Simulation summary

Si4TeS7 in P1
functional: HSE06+D3(BJ)
cell volume: 294.7 Å³
number of atoms in the cell: 12